| crystal | space group | theory | result |
|---|---|---|---|
| IrPdIn$_2$ | P4/mmm | r²SCAN | unit cell volume (Z = 1) 68.36 Å³ |
| Sb$_4$Se$_3$Te$_3$ | P2/m | rev-vdW-DF2 | unit cell volume 308.8 Å³; number of formula units Z 1 |
| MgCd$_2$S$_2$Se | Cm | HSE | unit cell volume 308.4 Å³; number of formula units Z 2; volume per atom 25.70 Å³ |
| Sc$_5$RhCu$_4$ | P4/mmm | r²SCAN | unit cell volume 169.5 Å³; number of formula units Z 1; volume per atom 16.95 Å³ |
| Ca$_6$In$_2$O | Fm-3m | vdW-DF3-opt1 | unit cell volume 945.8 Å³; number of formula units Z 4 |
| In$_6$As$_3$Sb$_2$P | P31m | GGA-PBEsol | unit cell volume 356.2 Å³; number of atoms in the cell 12 |
| TiRh$_2$Al | P4/mmm | RPBE | unit cell volume 58.37 Å³; number of atoms in the cell 4; volume per atom 14.59 Å³ |
| Mg$_2$HfTiIr$_2$Zn$_2$ | P-4m2 | HSE | unit cell volume 126.8 Å³; number of atoms in the cell 8 |
| MgLi$_2$SnSe$_4$ | I-4 | r²SCAN | unit cell volume (Z = 2) 413.3 Å³ |
| Mo$_2$OsTe$_4$ | P-1 | HSE | unit cell volume 358.0 Å³; number of atoms in the cell 14 |
| HgCo(SeCN)$_4$ (cobalt mercury tetraselenocyanate) | I-4 | r2SCAN+rVV10 | unit cell volume 569.2 Å³; number of formula units Z 2 |
| NiPt$_3$O$_8$ | P-3m1 | LDA+U | unit cell volume (Z = 1) 124.7 Å³ |